At the DFT (r2SCAN) level, tetragonal In₈Sn in I4/mmm shows an electric field gradient Vzz at Sn of 6.10 ×10²¹ V/m² and an asymmetry parameter of the electric field gradient at Sn of 0.00.
According to r2SCAN+rVV10, triclinic NH₄CuWSe₄ in P1 has an electric field gradient Vzz at N of -0.36 ×10²¹ V/m², an asymmetry parameter of the electric field gradient at N of 0.86, a N quadrupolar coupling constant CQ (absolute value) of 0.179 MHz, a highest pure quadrupole resonance frequency of nitrogen of 0.173 MHz, an electric field gradient Vzz at Cu of -1.32 ×10²¹ V/m² and an asymmetry parameter of the electric field gradient at Cu of 0.34.
According to DFT (r2SCAN), monoclinic TaRh₂Pt₄ in C2/m has an electric field gradient Vzz at Rh of -2.35 ×10²¹ V/m² and an asymmetry parameter of the electric field gradient at Rh of 0.14.
At the DFT (r2SCAN) level, monoclinic Sr₂Pd₂Ga in C2/c shows an electric field gradient Vzz at Sr of 6.32 ×10²¹ V/m², an asymmetry parameter of the electric field gradient at Sr of 0.95, a Sr quadrupolar coupling constant CQ (absolute value) of 46.6 MHz, a highest pure quadrupole resonance frequency of strontium of 7.17 MHz, an electric field gradient Vzz at Pd of 11.6 ×10²¹ V/m² and an asymmetry parameter of the electric field gradient at Pd of 0.76.
According to r2SCAN+rVV10, CdS2O6F2 in P-3 has an electric field gradient Vzz at Cd of -0.92 ×10²¹ V/m², an asymmetry parameter of the electric field gradient at Cd of 0.00, an electric field gradient Vzz at S of 8.11 ×10²¹ V/m², an asymmetry parameter of the electric field gradient at S of 0.00, a S quadrupolar coupling constant CQ (absolute value) of 13.6 MHz and a highest pure quadrupole resonance frequency of sulfur of 6.80 MHz.
At the DFT (r2SCAN) level, orthorhombic YZn₄ in Cmcm shows an electric field gradient Vzz at Y of 2.22 ×10²¹ V/m² and an asymmetry parameter of the electric field gradient at Y of 0.59.
According to DFT (r2SCAN), tetragonal LaPd₉Sn₂ in P4/mmm has an electric field gradient Vzz at La of -1.02 ×10²¹ V/m², an asymmetry parameter of the electric field gradient at La of 0.00, a La quadrupolar coupling constant CQ (absolute value) of 5.07 MHz, a highest pure quadrupole resonance frequency of lanthanum of 1.09 MHz, an electric field gradient Vzz at Sn of -2.02 ×10²¹ V/m² and an asymmetry parameter of the electric field gradient at Sn of 0.00.
At the DFT (r2SCAN) level, monoclinic K₃NbO(PO₄)₂ in P2₁/c shows an electric field gradient Vzz at Nb of 1.58 ×10²¹ V/m², an asymmetry parameter of the electric field gradient at Nb of 0.65, a Nb quadrupolar coupling constant CQ (absolute value) of 12.2 MHz and a highest pure quadrupole resonance frequency of niobium of 1.97 MHz.
At the r2SCAN+rVV10 level, triclinic C₁₁H₁₄ClN₃O₃S in P-1 shows an electric field gradient Vzz at S of 16.1 ×10²¹ V/m², an asymmetry parameter of the electric field gradient at S of 0.49, a S quadrupolar coupling constant CQ (absolute value) of 27.0 MHz, a highest pure quadrupole resonance frequency of sulfur of 14.1 MHz, an electric field gradient Vzz at Cl of 2.99 ×10²¹ V/m² and an asymmetry parameter of the electric field gradient at Cl of 0.76.
At the DFT (r2SCAN) level, ScHfAg in Cmcm shows an electric field gradient Vzz at Sc of -2.40 ×10²¹ V/m², an asymmetry parameter of the electric field gradient at Sc of 0.26, a Sc quadrupolar coupling constant CQ (absolute value) of 12.8 MHz, a highest pure quadrupole resonance frequency of scandium of 2.72 MHz, an electric field gradient Vzz at Hf of -14.7 ×10²¹ V/m² and an asymmetry parameter of the electric field gradient at Hf of 0.69.
At the r2SCAN+rVV10 level, monoclinic Rb₄Sr₂TiAs₄ in Cc shows an electric field gradient Vzz at Ti of -1.19 ×10²¹ V/m², an asymmetry parameter of the electric field gradient at Ti of 0.34, a Ti quadrupolar coupling constant CQ (absolute value) of 7.10 MHz and a highest pure quadrupole resonance frequency of titanium of 1.50 MHz.
According to r2SCAN+rVV10, KHg(CN)2I in Cmcm has an electric field gradient Vzz at K of 1.42 ×10²¹ V/m², an asymmetry parameter of the electric field gradient at K of 0.92, a K quadrupolar coupling constant CQ (absolute value) of 2.06 MHz, a highest pure quadrupole resonance frequency of potassium of 1.17 MHz and an asymmetry parameter of the electric field gradient at C of 0.03.
According to DFT (r2SCAN), CaPtZn3 in Cmcm has an electric field gradient Vzz at Ca of 2.29 ×10²¹ V/m², an asymmetry parameter of the electric field gradient at Ca of 0.11, a Ca quadrupolar coupling constant CQ (absolute value) of 2.26 MHz and a highest pure quadrupole resonance frequency of calcium of 0.484 MHz.
According to r2SCAN+rVV10, orthorhombic InCrSe₃ in Pnma has an electric field gradient Vzz at In of -2.13 ×10²¹ V/m², an asymmetry parameter of the electric field gradient at In of 0.13, an In quadrupolar coupling constant CQ (absolute value) of 39.7 MHz, a highest pure quadrupole resonance frequency of indium of 6.61 MHz, an electric field gradient Vzz at Cr of 0.67 ×10²¹ V/m² and an asymmetry parameter of the electric field gradient at Cr of 0.32.
At the DFT (r2SCAN) level, rhombohedral La₆WO₁₂ in R-3 shows an electric field gradient Vzz at La of -19.9 ×10²¹ V/m², an asymmetry parameter of the electric field gradient at La of 0.55, a La quadrupolar coupling constant CQ (absolute value) of 99.2 MHz, a highest pure quadrupole resonance frequency of lanthanum of 20.6 MHz, an electric field gradient Vzz at W of 15.1 ×10²¹ V/m² and an asymmetry parameter of the electric field gradient at W of 0.00.
According to DFT (r2SCAN), tetragonal SrCoIrAs₂ in I-4m2 has an electric field gradient Vzz at As of 0.77 ×10²¹ V/m², an As quadrupolar coupling constant CQ (absolute value) of 5.79 MHz and a highest pure quadrupole resonance frequency of arsenic of 3.26 MHz.
According to DFT (r2SCAN), SrPt2Al9 in I41/amd has an electric field gradient Vzz at Sr of -0.52 ×10²¹ V/m², an asymmetry parameter of the electric field gradient at Sr of 0.00, a Sr quadrupolar coupling constant CQ (absolute value) of 3.84 MHz and a highest pure quadrupole resonance frequency of strontium of 0.639 MHz.
At the DFT (r2SCAN) level, tetragonal Hf₂Co₂Ag in P4/mbm shows an electric field gradient Vzz at Hf of 19.4 ×10²¹ V/m², an asymmetry parameter of the electric field gradient at Hf of 0.34, a Hf quadrupolar coupling constant CQ (absolute value) of 1579 MHz, a highest pure quadrupole resonance frequency of hafnium of 334 MHz, an electric field gradient Vzz at Co of -3.00 ×10²¹ V/m² and an asymmetry parameter of the electric field gradient at Co of 0.45.
According to r2SCAN+rVV10, trigonal LiZr₃Se₆ in P-3m1 has an electric field gradient Vzz at Li of -0.03 ×10²¹ V/m².
According to DFT (r2SCAN), orthorhombic K₂NiP₂ in Cmcm has an electric field gradient Vzz at Ni of -4.68 ×10²¹ V/m², an asymmetry parameter of the electric field gradient at Ni of 0.35, a Ni quadrupolar coupling constant CQ (absolute value) of 18.3 MHz, a highest pure quadrupole resonance frequency of nickel of 9.35 MHz, an electric field gradient Vzz at P of 6.11 ×10²¹ V/m² and an asymmetry parameter of the electric field gradient at P of 0.20.
According to DFT (r2SCAN), tetragonal Ba₂Pd₄InGe₃ in P-4m2 has an electric field gradient Vzz at Ba of -1.82 ×10²¹ V/m², an asymmetry parameter of the electric field gradient at Ba of 0.28, a Ba quadrupolar coupling constant CQ (absolute value) of 10.4 MHz, a highest pure quadrupole resonance frequency of barium of 5.25 MHz, an electric field gradient Vzz at In of -1.76 ×10²¹ V/m² and an asymmetry parameter of the electric field gradient at In of 0.00.
At the DFT (r2SCAN) level, monoclinic Pd₅Pt₅In₂ in C2/m shows an electric field gradient Vzz at In of -1.93 ×10²¹ V/m², an asymmetry parameter of the electric field gradient at In of 0.01, an In quadrupolar coupling constant CQ (absolute value) of 36.0 MHz and a highest pure quadrupole resonance frequency of indium of 6.00 MHz.
At the r2SCAN+U+rVV10 level, triclinic NaVI₄ in P-1 shows an electric field gradient Vzz at Na of -0.33 ×10²¹ V/m², an asymmetry parameter of the electric field gradient at Na of 0.33, a Na quadrupolar coupling constant CQ (absolute value) of 0.836 MHz, a highest pure quadrupole resonance frequency of sodium of 0.425 MHz, an electric field gradient Vzz at V of -6.73 ×10²¹ V/m² and an asymmetry parameter of the electric field gradient at V of 0.41.
At the DFT (r2SCAN) level, D019 Mg₃Sn shows an electric field gradient Vzz at Mg of -0.36 ×10²¹ V/m², an asymmetry parameter of the electric field gradient at Mg of 0.13, a Mg quadrupolar coupling constant CQ (absolute value) of 1.71 MHz, a highest pure quadrupole resonance frequency of magnesium of 0.512 MHz, an electric field gradient Vzz at Sn of 1.93 ×10²¹ V/m² and an asymmetry parameter of the electric field gradient at Sn of 0.00.